Simulation summary

TaWS4 (Pm, No. 6) / r²SCAN+rVV10 / magnetic moment 0.00 μB/formula unit